Simulation summary

Crystal, Symmetry, Method, Result
face-centered cubic rhodium metal, -, LDA, conventional cell volume (4 atoms) 53.11 Å³; volume per atom 13.28 Å³
lithium hexafluoromanganate(IV) (Li2MnF6), P42/mnm, r2SCAN+U, conventional cell volume 181.8 Å³; number of atoms in the cell 18; volume per atom 10.10 Å³
CuAu-ordered GaSb0.5As0.5, -, PBE, conventional cell volume (4 atoms) 107.3 Å³
yttrium fluoride (YF3), R-3c, PBEsol, conventional cell volume (hexagonal axes) 486.7 Å³; number of atoms in the cell 24
ScSbTe3, R3m, r2SCAN, conventional cell volume (hexagonal axes) 483.2 Å³; number of atoms in the cell 15
aluminum nitride (AlN), Fm-3m, CHGNet 0.3.0 (machine-learned potential), conventional cell volume (Z = 4) 67.17 Å³
W3TiB4, Pmm2, r2SCAN, conventional cell volume (8 atoms) 82.32 Å³
VZr2S2Se4, P3m1, rVV10, conventional cell volume 210.0 Å³; number of atoms in the cell 9; volume per atom 23.33 Å³
3C-silver, -, PBE, conventional cell volume 71.19 Å³; number of atoms in the cell 4; volume per atom 17.80 Å³
NaBrF6, R-3m, r2SCAN, "conventional cell volume (hexagonal axes, 24 atoms) 361.6 Å³; volume per atom 15.07 Å³"
Al4In2N3P3, P3m1, N12, conventional cell volume 194.5 Å³; number of atoms in the cell 12
Nd8O9Se3, P21/m, r2SCAN, conventional cell volume 773.6 Å³; number of formula units Z 2
MgSc2SiO6, R-3, PET-OMat-S (machine-learned potential), conventional cell volume (hexagonal axes) 305.3 Å³; number of formula units Z 3
Zn2Ir2TiHfMg2, P-4m2, r2SCAN+SOC, conventional cell volume 126.3 Å³; number of formula units Z 1; volume per atom 15.79 Å³
BiPdGd, P42/mmc, PBEsol, conventional cell volume (6 atoms) 154.4 Å³
BaFrF3, R3c, PBE0+SOC, conventional cell volume (hexagonal axes) 772.1 Å³; number of atoms in the cell 30